Calculated properties

Task: estimate the r²SCAN result for the strontium barium sulfide Sr4BaS5 in I4/m.
Answer: directional harmonic mean hole mass ⟨1/m_h*⟩⁻¹ 0.577 mₑ

Task: estimate the r²SCAN result for the strontium tin sulfide SrSnS2 in R-3m.
Answer: directional harmonic mean hole mass ⟨1/m_h*⟩⁻¹ 0.375 mₑ and structural energy difference relative to the Amm2 form 56.96 meV per atom

Q: What does GGA-PBEsol give for ZnGaF5 in Immm (+3% uniaxial strain along [100], other dimensions held)?
A: The directional harmonic mean hole mass ⟨1/m_h*⟩⁻¹ is 1.929 mₑ and the stress along the uniaxial loading direction (positive for tension) is 6.545 GPa.

Task: estimate the GGA-PBEsol result for GaB2N2P in I-4m2.
Answer: directional harmonic mean hole mass ⟨1/m_h*⟩⁻¹ 0.329 mₑ, G_VRH 164.6 GPa, Young's modulus (Voigt–Reuss–Hill average) 393.2 GPa, second-order elastic constant C11 450.1 GPa and second-order elastic constant C12 38.37 GPa